DFT results

NiCrSb2 in P63/mmc, hexagonal
functional: GGA-PBEsol
remark: not the ground state
unit cell volume (8 atoms): 144.0 Å³

In4BSb5 in Imm2, orthorhombic
functional: HSE03
cell volume (20 atoms): 623.1 Å³

rock-salt LuSe in Fm-3m
functional: r²SCAN
cell volume V (8 atoms): 176.2 Å³

Ba2PI in R-3m, rhombohedral
functional: r²SCAN+rVV10
volume of the conventional unit cell (hexagonal axes, 12 atoms): 478.8 Å³

zinc-blende cadmium(II) telluride
functional: r²SCAN
unit cell volume (Z = 4): 282.0 Å³
volume per atom: 35.25 Å³

MgNa2SnS4 in I-4, tetragonal
functional: r²SCAN
conventional cell volume: 409.7 Å³
number of atoms in the cell: 16
volume per atom: 25.61 Å³

Bi2NiO6 in P42/mnm, tetragonal
functional: r²SCANh
conventional cell volume (18 atoms): 223.0 Å³
volume per atom: 12.39 Å³

Cd2ZnS2Se in P3m1, trigonal
functional: PW91
unit-cell volume (6 atoms): 150.1 Å³
volume per atom: 25.01 Å³

In4AlP3As2 in I-4m2
functional: SG4
unit cell volume: 505.2 Å³
number of formula units Z: 2
volume per atom: 25.26 Å³

HfNb2CN2 in Immm, orthorhombic
functional: PET-OMat-S (machine-learned potential)
unit-cell volume: 137.7 Å³
number of atoms in the cell: 12

CaPdCu2 in R3m, rhombohedral
functional: HSE
unit cell volume (hexagonal axes): 230.6 Å³
number of atoms in the cell: 12
volume per atom: 19.22 Å³

PbCdSe2 in R-3m, rhombohedral
functional: GGA-PBEsol
unit-cell volume (hexagonal axes): 303.0 Å³
number of atoms in the cell: 12